First-principles data

* monoclinic Nb$_6$Mo$_3$Ru (P2$_1$/m, No. 11): DFT-r2SCAN average Bader charge of Nb 0.52 e, average Bader charge of Mo -0.61 e, average Bader charge of Ru -1.33 e